First-principles data

crystal & symmetry & case & functional & remark & result \\
\hline
Mo$_4$GaSe$_8$ & I$\bar{4}$m2 & S$_\text{Se}$ center (3-fold site), 1 out of 16 & r2SCAN meta-GGA & - & avg. dopant–NN distance (3 neighbors) 2.337 Å \\
CuMgCoO$_4$ & Imma & calculated at 600 K & r²SCAN+U & - & lattice thermal conductivity 17 W m-1 K-1; lattice thermal conductivity κ$_l$ in the absence of isotopic disorder 17 W m-1 K-1; κ$_{ph}$ with boundary scattering for 100 nm grains 9.9 W m-1 K-1; lattice component of thermal diffusivity 4.4 mm²/s; isochoric volumetric heat capacity 3.86 MJ/(m³ K); anharmonic phonon linewidth as a percentage of phonon frequency (weighted by heat capacity) 1.4 \\
KAsF$_4$ & C2 & - & HSE06 hybrid DFT & - & theoretical direct gap E$_g$,dir 6.465 eV \\
CsZnP & P63/mmc & - & DFT (PBEsol) & - & min. optical phonon freq. at Γ (imag. as negative) 41.34 1/cm \\
BaAgSb(0001) (P6$_3$/mmc)/InP(111)B (F$\bar{4}$3m) stack & - & - & r²SCAN+rVV10 & - & ideal work of separation (W$_{sep}$) 1.27 J m-2; shortest interatomic distance across the interface 2.85 Å; interface dipole barrier -2.94 eV \\
SrZnSb & C2/m & calculated at 600 K & r²SCAN+rVV10 & - & percentage ratio of third-order to harmonic forces under classical thermal sampling 27; four-phonon percentage of the total scattering rate of heat-carrying phonons 13; coherences' conductivity κ$_C$ as a percentage of total lattice thermal conductivity 12 \\
LiYSiO$_4$ & P2$_1$/c & - & r2SCAN meta-GGA & - & shortest Si–O distance 1.63 Å; shortest Li–O distance 1.92 Å; shortest Y–O distance 2.28 Å \\
Sr$_2$InPuO$_6$ & P2$_1$/c & - & r²SCAN+U & - & 5f orbital population per Pu atom (occupied states) 4.6; barycentre of the filled part of the Pu 5f band referenced to the valence band edge E$_v$ -1.61 eV; 2p orbital population per O atom (occupied states) 4.9; barycentre of the filled part of the O 2p band referenced to the valence band edge E$_v$ -2.14 eV \\
V$_4$Cr & R$\bar{3}$m & - & r2SCAN meta-GGA & - & average atomic basin volume of vanadium from Bader analysis 12.4 Å³; average atomic basin volume of chromium from Bader analysis 14.9 Å³ \\
MoCrCoIr & Pmmm & - & r2SCAN meta-GGA & metallic, and in good metals electrons carry most of the heat & K/G 1.72; longitudinal wave speed c$_L$ 5.43 km s⁻¹; sound velocity v$_T$ (shear mode) 3.10 km s⁻¹; average sound velocity 3.45 km s⁻¹; Debye characteristic temperature 434 K; minimum lattice thermal conductivity 1.2 W m-1 K-1 \\
NdVO4 & I41/amd & - & r2SCAN meta-GGA & 4f moments left out & magnetic moment 0.0 μB/atom \\
CaGaSnH & P3m1 & - & r2SCAN meta-GGA & - & ab-plane hole mass 0.12 m_0; hole effective mass along [001] 0.59 m_0 \\
HfZrO & P2$_1$/c & - & r2SCAN meta-GGA & - & D$_{calc}$ 10.19 g/cc; decomposition energy (negative if stable) 18 meV/atom; cohesive energy 6.93 eV per atom; D(E$_F$) 0.28 per eV per atom \\
Nb6WMo & Amm2 & - & r2SCAN meta-GGA & - & density of states at the Fermi energy 1.03 per eV per atom \\
SrCa2BN3 & P4/mmm & - & r²SCAN + SOC & The undoped crystal's own electrons and holes change the coefficient by 10 μV/K or more up to 10¹⁹ per cm³ at 600 K and up to 10¹⁹ at 900 K, and the second set's often at heavier doping and lower temperature too. Those values, of which some even have their sign reversed, hang on the gap, and on giving electrons and holes the same relaxation time. r2SCAN usually makes a gap too narrow. HSE06 gives these bands a gap of 0.87 eV & undoped Seebeck coefficient α at room temperature (scattering rate ∝ DOS) -734 μV K⁻¹; undoped Seebeck coefficient α at 600 K (scattering rate ∝ DOS) -389 μV K⁻¹; undoped Seebeck coefficient α at 900 K (scattering rate ∝ DOS) -271 μV K⁻¹ \\
LiNpBr$_5$ & C2/c & - & r²SCAN+U & - & size of the spin moment per neptunium atom with spin-orbit interaction included 2.84 μ_B \\